Rh4CaCsGe4 (P4/mmm, #123) | r2SCAN | volume of the unit cell (Z = 1): 215.0 Å³
CuCo3Pd4O8 (R-3m, #166) | r2SCAN | volume of the unit cell (hexagonal axes, 48 atoms): 501.9 Å³
Hf4Cs2O9 (R-3m, #166) | PBE | volume of the unit cell (hexagonal axes): 716.0 Å³ | number of formula units Z: 3
Pb2Si3C2Ge3 (R3m, #160) | PBE | volume of the unit cell (hexagonal axes): 610.0 Å³ | number of formula units Z: 3 | volume per atom: 20.33 Å³
FeNi (Pm-3m, #221) | LDA | volume of the unit cell: 21.23 Å³ | number of atoms in the cell: 2
Ni2Ca3 (R-3, #148) | r2SCAN | volume of the unit cell (hexagonal axes): 1107 Å³ | number of atoms in the cell: 45
β-pyrochlore Os2RbO6 | r2SCAN+D3 | volume of the unit cell (Z = 8): 1027 Å³
Na3Y2ScO6 (C2/m) | r2SCAN | volume of the unit cell: 313.7 Å³ | number of atoms in the cell: 24
AlCr2W (Imm2, #44) | r2SCAN | volume of the unit cell: 110.3 Å³ | number of formula units Z: 2
ScGaN2 (Cm) | HSE06 | volume of the unit cell: 199.5 Å³ | number of atoms in the cell: 16 | volume per atom: 12.47 Å³
Rh2Co2Sr3 (Immm, #71) | r2SCAN | volume of the unit cell (14 atoms): 342.4 Å³
Nb5Si3 (I4/mcm, #140) | PET-OMATPES (a learned potential that was trained on r2SCAN), at its own relaxed structure and not DFT's | volume of the unit cell (32 atoms): 519.7 Å³
CoHf2Si2 (C2/m, #12) | MACE-MPA-0 (machine-learned potential) | volume of the unit cell (20 atoms): 309.8 Å³ | volume per atom: 15.49 Å³
InAgTe2 (Amm2, #38) | PBEsol | volume of the unit cell (32 atoms): 1062 Å³
Bi3O4Cl (C2/c, #15) | LAK | volume of the unit cell (Z = 4): 637.4 Å³ | volume per atom: 19.92 Å³
Ag5Sb2 (R-3m, #166) | rev-vdW-DF2 | volume of the unit cell (hexagonal axes): 424.4 Å³ | number of formula units Z: 3
Zr4YK6Se10 (P-1, #2) | r2SCAN+rVV10 | volume of the unit cell: 1153 Å³ | number of atoms in the cell: 42
Zn3Mo (Pm-3m, #221) | r2SCAN | volume of the unit cell (Z = 1): 55.96 Å³ | volume per atom: 13.99 Å³
WSi3C4 (Cm, #8) | PBEsol | volume of the unit cell (Z = 2): 177.0 Å³
Mg5O4F2 (P-3m1, #164) | r2SCAN | volume of the unit cell (11 atoms): 109.0 Å³
SrO (Pm-3m, #221) | r2SCAN | volume of the unit cell: 29.88 Å³ | number of formula units Z: 1
MoW2NbS8 (P3m1, #156) | r2SCAN+rVV10 | volume of the unit cell: 221.2 Å³ | number of atoms in the cell: 12 | volume per atom: 18.43 Å³
PtNi2Zn (I-4m2) | HSE06 | volume of the unit cell: 102.7 Å³ | number of atoms in the cell: 8
GaTa (P21/m, #11) | PBEsol | volume of the unit cell (4 atoms): 63.85 Å³
Ru5InAl4 (P4/mmm) | r2SCAN | volume of the unit cell: 139.1 Å³ | number of atoms in the cell: 10
Sn6Au3NiPd2 (C2/m, #12) | PBEsol | volume of the unit cell (Z = 2): 488.3 Å³
γ-CuI | r2SCAN | volume of the unit cell: 218.6 Å³ | number of atoms in the cell: 8
AlGaN2 (P3m1, #156) | PBE+D3 | volume of the unit cell (4 atoms): 44.13 Å³ | volume per atom: 11.03 Å³
Ti2AlNaO6 (P-3, #147) | r2SCAN | volume of the unit cell (20 atoms): 216.6 Å³ | volume per atom: 10.83 Å³
pyrochlore Zr2La2O7 | BLYP | volume of the unit cell (Z = 8): 1321 Å³ | volume per atom: 15.01 Å³
Al2NiPd6 (Fmmm, #69) | r2SCAN | volume of the unit cell: 503.9 Å³ | number of atoms in the cell: 36
Pb2SbVO6 (Amm2, #38) | PET-OMat-S (machine-learned potential) | volume of the unit cell: 382.9 Å³ | number of formula units Z: 2 | volume per atom: 19.15 Å³